Q: What does SCAN give for Cs₆TaNbTe₈ (space group P-43m, no. 215)?
A: The volume of the conventional unit cell is 779.6 Å³ and the number of formula units Z is 1.